Computed values

We ran r2SCAN+U on orthorhombic KFePdF6 (space group Pmmm, #47) and found that its cell volume per atom is 15.0 Å^3/atom. We ran HSE06@PBE on a (001) slab of monoclinic KSbSe2 (space group P2/c, #13) (18.8-Å-thick slab) and found that its calculated minimum direct band gap is 1.702 eV. When Pb2CdF6 (space group Immm) is calculated with r²SCAN, the r2SCAN high-frequency relative permittivity is 3.05. When trigonal Hf2TiCN2 (space group P-3m1, #164) is calculated with PET-OMat-S (machine-learned potential), the arithmetic mean of the Voigt and Reuss shear moduli is 163.6 GPa, the isotropic Young's modulus in the Voigt–Reuss–Hill (VRH) scheme is 401.7 GPa, the stiffness matrix element C11 is 458.5 GPa, the stiffness matrix element C12 is 137.2 GPa, the stiffness matrix element C13 is 142.3 GPa and the stiffness matrix element C33 is 449.3 GPa. When hexagonal VZrC2 (space group P-6m2, #187) is calculated with r²SCAN (remark: without LO-TO splitting), the highest-frequency Γ mode without LO–TO splitting is 755 1/cm. We ran PBE+D3(BJ) on a two-dimensional (2D) nanosheet of 1T-titanium diselenide (1L) and found that its E_vac − E_F is 5.29 eV. We ran VASP (PBEsol) on GaSb, doped with 10^20.68 cm⁻³ Be, grown at 700 °C with anion share 0.92 and found that its log₁₀(p/cm⁻³) is 20.68. We ran r²SCAN on Cs2HgF4 (space group I4/mmm) and found that its compression modulus is 34 GPa. We ran r2SCAN+rVV10 on orthorhombic cesium tribromide (space group Pnma, #62) and found that its density is 4.08 g/cm³, its signed distance to the hull of all other phases (positive above) is -14 meV/atom and its cohesion energy is 2.41 eV atom⁻¹. We ran GFN1-xTB (tight binding) on hexagonal boron nitride (space group P-6m2, #187) (remark: doubtful) and found that its electron band mass is 1.53 m0. We ran r2SCAN+rVV10 on CaCrCl6 (space group R3) and found that its E_f is -1.76 eV atom⁻¹. When orthorhombic AcBrCl2 (space group Cmcm, #63) is calculated with r2SCAN+rVV10, the cell volume per atom is 28.1 Å^3/atom.